First-principles data

crystal; symmetry; method; result
KIr4O8; I4/m; r²SCAN; "energy above hull (E_hull) 15 meV/atom; cohesive energy E_c 5.01 eV/atom; Fermi-level density of states 0.31 per eV per atom; Sommerfeld constant without mass enhancement 9.5 mJ/(mol K²); volumetric mass density 9.80 g/cm^3; formation enthalpy with spin-orbit coupling -1.035 eV/atom"
CaSc2S3; P-3m1, #164; r²SCAN; "energy above hull (E_hull) 26 meV/atom; cohesive energy E_c 5.38 eV/atom; Fermi-level density of states 0.33 per eV per atom; Sommerfeld constant without mass enhancement 4.68 mJ/(mol K²); volumetric mass density 3.26 g/cm^3"